DFT results

Q: What does r2SCAN meta-GGA give for B replacing Ga next to an As-site vacancy (BGa–VAs) in GaAs (gallium monoarsenide) (remark: B_Ga–v_As can rearrange into a lower defect)?
A: The metastable transition level above valence band (+3/+2) is 0.05 eV and the metastable transition level above valence band (+1/0) is 0.71 eV.

Task: estimate the PBE0 result for a Zr-site vacancy (VZr) in monoclinic zirconium oxide (P2_1/c) (remark: v_Zr can rearrange into a lower defect).
Answer: metastable transition level above valence band (-2/-3) 2.65 eV and metastable transition level above valence band (-3/-4) 2.12 eV

Task: estimate the r2SCAN meta-GGA result for S on O's site next to interstitial O in monoclinic HfO2 (P21/c) (remark: S_O–O_i(+2) has rearranged away from the named sites).
Answer: metastable transition level above valence band (+3/+2) 0.16 eV and metastable transition level above valence band (+2/+1) 2.64 eV

Task: estimate the HSE06 hybrid DFT result for F on N's site next to Sn on Ga's site in wurtzite GaN (P63mc).
Answer: metastable transition level above valence band (+3/+2) 1.34 eV, metastable transition level below conduction band (+3/+2) 1.86 eV, metastable transition level above valence band (+2/+1) 1.15 eV and metastable transition level below conduction band (+2/+1) 2.05 eV